| formula | space group | system | method | remark | minimum optical phonon frequency ω_min at the Γ point (imaginary modes negative) [1/cm] |
|---|---|---|---|---|---|
| CaPdGa6 | P4/mmm | - | r2SCAN | doubtful | 48.66 |
| Fe2Pt3 | I4/mmm | - | PBEsol | - | 73.71 |
| Ru2NiAl3 | P-3m1 | - | PET-OMat-S (machine-learned potential) | - | 180.9 |
| AlIn3P2AsSb | P1 | under uniaxial strain of +2% in the [010] direction, other dimensions fixed | r2SCAN | - | 62.06 |